Computed values

- MgNi2O4 [I4_1/a], neutral magnesium vacancy (V_Mg), Mg-rich: r²SCAN+U total magnetic moment change ΔM -2 Bohr magnetons
- La2Co2P2N [C2/m]: r2SCAN meta-GGA density of states at the Fermi level 0.70 per eV per atom
- Cu2IrO5 [C2/c]: r2SCAN meta-GGA shear modulus μ 58.9 GPa, E 157 GPa, transverse contraction ratio 0.33, density 8.02 g/cm3, bulk modulus under hydrostatic loading 150 GPa, universal anisotropy index (5G_V/GR + KV/KR − 6) 0.86
- Sc2Zn3Al3 [Pm]: r2SCAN meta-GGA maximum ρλ over the transport axes 17.3 ×10⁻¹⁶ Ω m²